First-principles data

formula	space group	theory	result
C18H24K2O8S2	P-1	r²SCAN+rVV10	mean Bader charge on potassium atoms 0.89 e; mean Bader charge on hydrogen atoms 0.13 e; mean Bader charge on carbon atoms -0.04 e; mean Bader charge on oxygen atoms -1.37 e; mean Bader charge on sulfur atoms 3.41 e
Yb2TeO6	P321	DFT (r2SCAN)	mean Bader charge on ytterbium atoms 2.23 e; mean Bader charge on tellurium atoms 3.46 e; mean Bader charge on oxygen atoms -1.32 e
Ni24Pt5	I-43m	DFT (r2SCAN)	mean Bader charge on nickel atoms 0.11 e; mean Bader charge on platinum atoms -0.54 e
InGeIrO6	P-31c	DFT (r2SCAN)	mean Bader charge on indium atoms 2.05 e; mean Bader charge on germanium atoms 2.53 e; mean Bader charge on iridium atoms 2.05 e; mean Bader charge on oxygen atoms -1.10 e
PtC2N2H8Cl2	P-1	r²SCAN+rVV10	mean Bader charge on nitrogen atoms -1.04 e; mean Bader charge on hydrogen atoms 0.25 e; mean Bader charge on platinum atoms 0.64 e; mean Bader charge on carbon atoms 0.29 e; mean Bader charge on chlorine atoms -0.58 e
RbMn(PO4)2	P-1	r²SCAN+U	mean Bader charge on rubidium atoms 0.91 e; mean Bader charge on manganese atoms 2.14 e; mean Bader charge on phosphorus atoms 3.87 e; mean Bader charge on oxygen atoms -1.35 e
Fe-Al compound Fe3Al8	C2/c	DFT (r2SCAN)	mean Bader charge on iron atoms -3.60 e; mean Bader charge on aluminum atoms 1.35 e
Rb3BAs2	C2/c	r²SCAN+rVV10	mean Bader charge on rubidium atoms 0.76 e; mean Bader charge on boron atoms -0.29 e; mean Bader charge on arsenic atoms -1.00 e